SiGe (space group P6₃/mmc, No. 194)
functional: GFN1-xTB (tight binding)
unit cell volume: 74.36 Å³
number of atoms in the cell: 4
volume per atom: 18.59 Å³

Zr6Cu7Zn16 (space group Fm-3m)
functional: DFT-r2SCAN
unit cell volume (Z = 4): 1726 Å³

BaYAs (space group I4/mmm, No. 139)
functional: DFT-PBE
unit cell volume: 345.0 Å³
number of formula units Z: 4

K₂CoMnS₄ (space group Fddd, No. 70)
functional: DFT-r2SCAN
unit cell volume (Z = 8): 1565 Å³
volume per atom: 24.46 Å³

Cu2FeSnS4 (space group I-42m)
functional: PET-OMat-S (machine-learned potential)
unit cell volume (Z = 2): 319.4 Å³

Sc₆Ru₃Au₂ (space group Immm, No. 71)
functional: DFT (LDA)
unit cell volume: 385.8 Å³
number of formula units Z: 2
volume per atom: 17.54 Å³

BaEr₂MnO₅ (space group Immm, No. 71)
functional: PET-OMat-S (machine-learned potential)
unit cell volume (Z = 2): 259.8 Å³
volume per atom: 14.43 Å³

Ba₂MoAgO₆ (space group C2/m, No. 12)
functional: MACE-MPA-0 (machine-learned potential)
unit cell volume: 303.0 Å³
number of formula units Z: 2
volume per atom: 15.15 Å³

Rb₄Sr(O₂)₃ (space group P-6, No. 174)
functional: DFT-r2SCAN
unit cell volume: 234.0 Å³
number of formula units Z: 1
volume per atom: 21.27 Å³

CrO (space group Cmcm, No. 63)
functional: r2SCAN+U
unit cell volume: 95.44 Å³
number of formula units Z: 4

Sc₃MoN₄ (space group P-1, No. 2)
functional: r2SCANh
unit cell volume: 346.9 Å³
number of atoms in the cell: 32

BaZn2GaSi (space group I4mm)
functional: DFT-PBEsol
unit cell volume (Z = 2): 203.4 Å³
volume per atom: 20.34 Å³

Hf₂ZrTiO₈ (space group Amm2, No. 38)
functional: MACE-MPA-0 (machine-learned potential)
unit cell volume (24 atoms): 268.5 Å³
volume per atom: 11.19 Å³

Ge3Sb2O9 (space group P63/m)
functional: r2SCAN+rVV10
unit cell volume (28 atoms): 411.9 Å³

Rh
functional: DFT-PBE
unit cell volume: 56.29 Å³
number of atoms in the cell: 4

NaCuZrTe₃ (space group Cmcm, No. 63)
functional: SevenNet-0 (machine-learned potential)
unit cell volume (Z = 4): 654.1 Å³